Simulation summary

Within DFT-r2SCAN, KSrZrNbO6 in P4/nmm is found to have a cell volume (20 atoms) of 272.1 Å³ and a volume per atom of 13.60 Å³.